Crystal, Space group, Functional, States at the Fermi level [per eV per atom]
Sc2Ti4Ge3C3, "C2/c, No. 15", r²SCAN, 0.36